Zn(OH)2 (P212121) / an optimally tuned hybrid (PBE-based, with a spin-orbit correction) / computed smallest vertical gap minus fundamental gap at the optimally tuned hybrid level: 0.00 eV
Te2SO7 (Pmn21) / an optimally tuned hybrid (PBE-based, with a spin-orbit correction) / computed smallest vertical gap minus fundamental gap at the optimally tuned hybrid level: 0.06 eV